r2SCAN meta-GGA predicts that LaAu2Zn4 (Cmmm) has an energy above the convex hull of 44 meV atom⁻¹, a cohesive energy per atom of 2.83 eV per atom, a total DOS at the Fermi energy of 0.40 per eV per atom, a Sommerfeld constant without mass enhancement of 6.58 mJ/(mol K²), a ρ of 9.96 g/cm³ and a formation energy per atom including spin-orbit coupling of -0.464 eV per atom.
r2SCAN+rVV10 predicts that vacancy-ordered double perovskite rubidium hexaiodopalladate(IV) (Rb2PdI6) has an energy above the convex hull of 0.0 meV atom⁻¹, a cohesive energy per atom of 2.53 eV per atom, a total DOS at the Fermi energy of 0.16 per eV per atom, a Sommerfeld constant without mass enhancement of 3.51 mJ/(mol K²), a ρ of 5.00 g/cm³ and a formation energy per atom including spin-orbit coupling of -0.880 eV per atom.
PBEsol, harmonic, at constant volume predicts that Ag2 Pd5 Sb1 (I4/mmm) has a constant-volume heat capacity at 298 K (PBEsol, harmonic approximation) of 192.8 J/(mol K).
PBEsol+DMFT gives VPd2 (Cmcm) a Sommerfeld coefficient γ of 14.580 mJ/(mol K²).
PBEsol+DMFT gives Ca1 Co1 In2 (Cmcm) a Sommerfeld coefficient γ of 11.956 mJ/(mol K²).
r2SCAN meta-GGA gives Sc4 Se3 Si1 (P2/c) an energy above the convex hull of 0.0 meV atom⁻¹, a cohesive energy per atom of 5.17 eV per atom, a total DOS at the Fermi energy of 0.39 per eV per atom, a Sommerfeld constant without mass enhancement of 7.36 mJ/(mol K²) and a ρ of 4.50 g/cm³.
r2SCAN meta-GGA gives Cu1 O2 Pt1 (Pmna) a constant-volume heat capacity at 50 K of 15.2 J/(mol K), a constant-volume heat capacity at 100 K of 34.8 J/(mol K), a constant-volume heat capacity at 200 K of 60.8 J/(mol K), a constant-volume heat capacity at 298 K of 76.4 J/(mol K), a constant-volume heat capacity at 600 K of 92.8 J/(mol K) and a constant-volume heat capacity at 1000 K of 97.2 J/(mol K).
r2SCAN+rVV10 gives amorphous As30Se50Te20 (remark: a learned potential made the glass) a lattice vibrational entropy at room temperature of 5.33 k_B per atom and a ZPE of 23.7 meV atom⁻¹.
r2SCAN meta-GGA gives Ni4 S1 (P4̄2₁c) an energy above the convex hull of 106 meV atom⁻¹, a cohesive energy per atom of 4.42 eV per atom, a total DOS at the Fermi energy of 0.72 per eV per atom, a Sommerfeld constant without mass enhancement of 8.50 mJ/(mol K²) and a ρ of 8.14 g/cm³.
r2SCAN meta-GGA gives As1 Ca1 P1 Pd2 (I4mm) an energy above the convex hull of 18 meV atom⁻¹, a cohesive energy per atom of 4.16 eV per atom, a total DOS at the Fermi energy of 0.37 per eV per atom, a Sommerfeld constant without mass enhancement of 4.35 mJ/(mol K²) and a ρ of 6.70 g/cm³.
r2SCAN+rVV10 gives C₁₀H₁₂Br₂CuN₄O₂ (P1̄) a vibrational entropy at 50 K of 59 J/(mol K), a vibrational entropy at 100 K of 149 J/(mol K), a vibrational entropy at 200 K of 291 J/(mol K), a vibrational entropy at 298 K of 403 J/(mol K), a vibrational entropy at 600 K of 688 J/(mol K) and a vibrational entropy at 1000 K of 970 J/(mol K).
PBEsol+DMFT gives B2 Ni2 Y1 (Fddd) a Sommerfeld coefficient γ of 6.370 mJ/(mol K²).
r2SCAN meta-GGA predicts that Ca1 Ni1 Sn3 (Cmmm) has an energy above the convex hull of 0.0 meV atom⁻¹, a cohesive energy per atom of 3.72 eV per atom, a total DOS at the Fermi energy of 0.32 per eV per atom, a Sommerfeld constant without mass enhancement of 3.75 mJ/(mol K²), a ρ of 6.31 g/cm³ and a formation energy per atom including spin-orbit coupling of -0.414 eV per atom.
r2SCAN meta-GGA gives tetragonal spinel lithium zinc niobate (LiZnNbO4) a vibrational entropy at 50 K of 7.0 J/(mol K), a vibrational entropy at 100 K of 30.1 J/(mol K), a vibrational entropy at 200 K of 84.0 J/(mol K), a vibrational entropy at 298 K of 131.6 J/(mol K), a vibrational entropy at 600 K of 236.6 J/(mol K) and a vibrational entropy at 1000 K of 321.3 J/(mol K).
r2SCAN meta-GGA gives B6 O12 Te1 Zn4 (I4̄3m) a constant-volume heat capacity at 50 K of 41 J/(mol K), a constant-volume heat capacity at 100 K of 120 J/(mol K), a constant-volume heat capacity at 200 K of 239 J/(mol K), a constant-volume heat capacity at 298 K of 334 J/(mol K), a constant-volume heat capacity at 600 K of 481 J/(mol K) and a constant-volume heat capacity at 1000 K of 536 J/(mol K).
PBEsol+DMFT predicts that Co1 Fe2 Mn3 (P2/m) (under an applied pressure of 12 GPa) has a Sommerfeld coefficient γ of 34.074 mJ/(mol K²).
DFT (PBEsol) predicts that CuAu-ordered CuAlSe2 (P-4m2) has a frequency of the lowest Γ-point optical mode (negative values denote imaginary frequencies) of 66.48 cm-1, a directionally averaged linear coefficient of thermal expansion (CTE) at room temperature of 6.143 10⁻⁶/K, a Grüneisen γ(300 K) of 0.760, a C_p at room temperature of 92.28 J/(mol K) and an entropy at 298.15 K of 134.00 J/(mol K).
r2SCAN+rVV10 predicts that CrH₁₆C₈O₂Br₂ (P1̄) has a constant-volume heat capacity at 50 K of 78 J/(mol K), a constant-volume heat capacity at 100 K of 145 J/(mol K), a constant-volume heat capacity at 200 K of 203 J/(mol K), a constant-volume heat capacity at 298 K of 258 J/(mol K), a constant-volume heat capacity at 600 K of 423 J/(mol K) and a constant-volume heat capacity at 1000 K of 545 J/(mol K).
a learned potential, harmonic, on a structure that the potential relaxed and DFT didn't gives Ir2OsTe6 (Pnma) (element: Te) an edge ratio ν_high/ν_low of the lowest-lying vibrational band gap predicted by an ML potential (1 for a gapless spectrum) of 1, a vibrational zero-point energy calculated with a machine learning force field of 28.3 meV atom⁻¹, a harmonic lattice entropy at 298 K from ML force field phonons of 315.0 J/(mol K), a Te-projected average phonon frequency ⟨ω⟩ (ML potential) of 155 cm-1 and a MLIP-predicted per-axis RMS thermal displacement of Te atoms at 298 K of 0.066 Å.
PBEsol+DMFT predicts that Pt2 S1 Se5 V1 (P3m1) has a Sommerfeld coefficient γ of 44.424 mJ/(mol K²).
r2SCAN meta-GGA predicts that Ba1 Pt1 Ti1 (P4/nmm) has an energy above the convex hull of 113 meV atom⁻¹, a cohesive energy per atom of 4.79 eV per atom, a total DOS at the Fermi energy of 1.24 per eV per atom, a Sommerfeld constant without mass enhancement of 8.73 mJ/(mol K²), a ρ of 7.94 g/cm³ and a formation energy per atom including spin-orbit coupling of -0.657 eV per atom.
PBEsol+DMFT gives the (100) surface of V2Ni3 (Cmcm) (6.3 Å film) a Sommerfeld coefficient γ of 63.20 mJ/(mol K²).
r2SCAN meta-GGA gives AuCdSb (F-43m) an energy above the convex hull of 8 meV atom⁻¹, a cohesive energy per atom of 2.48 eV per atom, a total DOS at the Fermi energy of 0.24 per eV per atom, a Sommerfeld constant without mass enhancement of 1.74 mJ/(mol K²), a ρ of 9.94 g/cm³ and a formation energy per atom including spin-orbit coupling of -0.144 eV per atom.
r2SCAN+rVV10 gives amorphous Ta₂₂.₄Bi₄.₂Ti₃.₆O₆₉.₇ (remark: a learned potential made the glass) a lattice vibrational entropy at room temperature of 2.50 k_B per atom and a ZPE of 69.8 meV atom⁻¹.
r2SCAN+rVV10 predicts that amorphous Hf₂Si₂N₂O₅ (remark: a learned potential made the glass) has a lattice vibrational entropy at room temperature of 2.02 k_B per atom and a ZPE of 87.1 meV atom⁻¹.
PBEsol+DMFT gives molybdenum monoarsenide (MoAs) (I4₁md) a Sommerfeld coefficient γ of 3.924 mJ/(mol K²).
r2SCAN meta-GGA predicts that Cu1 Ni4 Pd1 (C2/m) has an energy above the convex hull of 91 meV atom⁻¹, a cohesive energy per atom of 4.38 eV per atom, a total DOS at the Fermi energy of 1.20 per eV per atom, a Sommerfeld constant without mass enhancement of 16.92 mJ/(mol K²) and a ρ of 9.75 g/cm³.
r2SCAN+rVV10, harmonic, at constant volume predicts that Ti2Ta2Ga5Sb3 (P2) (element: Sb) has an isochoric heat capacity at 298 K from r2SCAN harmonic lattice dynamics of 283 J/(mol K).
Experimentally, SrF2 (Fm-3m) has a heat capacity of 69.9 J/(mol K) (295 K). r2SCAN meta-GGA predicts that strontium difluoride (SrF₂) (P6̄2m) has a constant-volume heat capacity at 50 K of 14.4 J/(mol K), a constant-volume heat capacity at 100 K of 38.4 J/(mol K), a constant-volume heat capacity at 200 K of 60.6 J/(mol K), a constant-volume heat capacity at 298 K of 67.8 J/(mol K), a constant-volume heat capacity at 600 K of 72.9 J/(mol K) and a constant-volume heat capacity at 1000 K of 74.1 J/(mol K).
r2SCAN meta-GGA gives Fe3 Ni1 Y2 (R3̄m) an energy above the convex hull of 80 meV atom⁻¹, a cohesive energy per atom of 4.54 eV per atom, a total DOS at the Fermi energy of 0.71 per eV per atom, a Sommerfeld constant without mass enhancement of 10.02 mJ/(mol K²) and a ρ of 6.80 g/cm³.
r2SCAN, quasi-harmonic to first order, at constant pressure, with the electrons' part, if any predicts that BeGa2O4 (I-42d) has a heat capacity at constant pressure at room temperature (r2SCAN) of 117.6 J/(mol K).
PBEsol+DMFT predicts that Fe1 Hf4 Ir3 (I4/mmm) has a Sommerfeld coefficient γ of 34.352 mJ/(mol K²).